Calculated properties

Q: What does r2SCAN meta-GGA give for double perovskite Sr₂InSbO₆?
A: The B/G is 2.02, the longitudinal sound velocity v_L is 6.35 km/s, the v_t is 3.47 km/s, the Debye-averaged speed of sound is 3.87 km/s, the characteristic Debye temperature Θ is 485 K and the minimum lattice thermal conductivity is 1.3 W/(m K).

Q: What does r2SCAN meta-GGA give for BaBiO₂Cl (space group #63)?
A: The B/G is 2.02, the longitudinal sound velocity v_L is 3.36 km/s, the v_t is 1.83 km/s, the Debye-averaged speed of sound is 2.04 km/s, the characteristic Debye temperature Θ is 217 K and the minimum lattice thermal conductivity is 0.50 W/(m K).

Q: What does r2SCAN meta-GGA give for LaIrPtSi2 (space group P4/nmm) (remark: metallic, and in good metals electrons carry most of the heat)?
A: The B/G is 1.90, the longitudinal sound velocity v_L is 5.10 km/s, the v_t is 2.84 km/s, the Debye-averaged speed of sound is 3.16 km/s, the characteristic Debye temperature Θ is 360 K and the minimum lattice thermal conductivity is 0.88 W/(m K).

Q: What does r2SCAN meta-GGA give for Mn₂Os(CN)₆ (space group #162)?
A: The B/G is 2.38, the longitudinal sound velocity v_L is 5.53 km/s, the v_t is 2.87 km/s, the Debye-averaged speed of sound is 3.21 km/s, the characteristic Debye temperature Θ is 395 K and the minimum lattice thermal conductivity is 1.1 W/(m K).

Q: What does r2SCAN+U give for Mn15O20Br6 (space group Fm-3m)?
A: The B/G is 2.14, the longitudinal sound velocity v_L is 6.59 km/s, the v_t is 3.54 km/s, the Debye-averaged speed of sound is 3.95 km/s, the characteristic Debye temperature Θ is 493 K and the minimum lattice thermal conductivity is 1.3 W/(m K).

Task: estimate the r2SCAN meta-GGA result for SrIr4B4 (space group P42/n) (remark: metallic, and in good metals electrons carry most of the heat).
Answer: B/G 2.66, longitudinal sound velocity v_L 5.20 km/s, v_t 2.60 km/s, Debye-averaged speed of sound 2.92 km/s, characteristic Debye temperature Θ 369 K and minimum lattice thermal conductivity 1.0 W/(m K)

Task: estimate the r2SCAN meta-GGA result for Zr₄NS₅ (space group #12) (remark: metallic, and in good metals electrons carry most of the heat).
Answer: B/G 1.42, longitudinal sound velocity v_L 5.84 km/s, v_t 3.52 km/s, Debye-averaged speed of sound 3.89 km/s, characteristic Debye temperature Θ 433 K and minimum lattice thermal conductivity 1.0 W/(m K)

Q: What does r2SCAN+U give for double perovskite Cs₂NaCeCl₆?
A: The B/G is 1.86, the longitudinal sound velocity v_L is 3.28 km/s, the v_t is 1.84 km/s, the Debye-averaged speed of sound is 2.04 km/s, the characteristic Debye temperature Θ is 190 K and the minimum lattice thermal conductivity is 0.38 W/(m K).

Q: What does r2SCAN meta-GGA give for Ta6W2Mo (space group C2/m) (remark: metallic, and in good metals electrons carry most of the heat)?
A: The B/G is 3.01, the longitudinal sound velocity v_L is 4.47 km/s, the v_t is 2.15 km/s, the Debye-averaged speed of sound is 2.41 km/s, the characteristic Debye temperature Θ is 278 K and the minimum lattice thermal conductivity is 0.73 W/(m K).

Task: estimate the r2SCAN meta-GGA result for La₁₀Si₈O₃ (space group #191) (remark: metallic, and in good metals electrons carry most of the heat).
Answer: B/G 1.67, longitudinal sound velocity v_L 5.18 km/s, v_t 2.99 km/s, Debye-averaged speed of sound 3.32 km/s, characteristic Debye temperature Θ 346 K and minimum lattice thermal conductivity 0.76 W/(m K)

Q: What does r2SCAN+rVV10 give for Ba₂Bi₂O₂Te₃ (space group #12)?
A: The B/G is 1.71, the longitudinal sound velocity v_L is 3.09 km/s, the v_t is 1.77 km/s, the Debye-averaged speed of sound is 1.97 km/s, the characteristic Debye temperature Θ is 188 K and the minimum lattice thermal conductivity is 0.38 W/(m K).

Q: What does r2SCAN meta-GGA give for Tm₂Mo₃Si₄ (space group #14) (remark: metallic, and in good metals electrons carry most of the heat)?
A: The B/G is 1.58, the longitudinal sound velocity v_L is 6.16 km/s, the v_t is 3.61 km/s, the Debye-averaged speed of sound is 4.01 km/s, the characteristic Debye temperature Θ is 470 K and the minimum lattice thermal conductivity is 1.2 W/(m K).